Simulation summary

triclinic CaLa$_{2}$CrO$_{6}$ [P-1]; r2SCAN + SOC; magnetic anisotropy constant 0.030 MJ/m³; magnetic anisotropy energy 0.024 meV per magnetic atom
orthorhombic Cr$_{2}$IrB$_{2}$ [Immm]; r2SCAN + SOC; magnetic anisotropy constant 10.1 MJ/m³; magnetic anisotropy energy 1.7 meV per magnetic atom
tetragonal Zr$_{5}$VSb$_{2}$ [I4/mcm]; r2SCAN + SOC; magnetic anisotropy constant 0.056 MJ/m³; magnetic anisotropy energy 0.061 meV per magnetic atom
NaCrSnS4 [Pm]; r2SCAN + SOC; magnetic anisotropy constant 0.0029 MJ/m³; magnetic anisotropy energy 0.0028 meV per magnetic atom
tetragonal Cr$_{2}$Pt$_{9}$Sb [P4/mmm]; r2SCAN + SOC; magnetic anisotropy constant 3.29 MJ/m³; magnetic anisotropy energy 1.9 meV per magnetic atom; magnetic anisotropy field 20 T; magnetic hardness parameter 4.89; bound on the energy product 34 kJ/m³; spin magnetisation 0.42 T
monoclinic ZrVS$_{4}$ [C2/m]; r2SCAN + SOC; magnetic anisotropy constant 0.19 MJ/m³; spin magnetisation 0.10 T
hexagonal WCo$_{2}$ [P6$_{3}$/mmc]; r2SCAN + SOC; magnetic anisotropy constant -5.58 MJ/m³; magnetic anisotropy energy -0.64 meV per magnetic atom; spin magnetisation 1.10 T
tetragonal Ni$_{4}$Au [I4/m]; r2SCAN + SOC; magnetic anisotropy constant 0.95 MJ/m³; magnetic anisotropy energy 0.089 meV per magnetic atom; magnetic anisotropy field 4.3 T; magnetic hardness parameter 1.97; bound on the energy product 62 kJ/m³; spin magnetisation 0.56 T [lab value: Ni0.8Au0.2 (alloy, fcc, Fm-3m): saturation magnetisation 0.225 T (298 K, 1150 Å thick film, VSM)]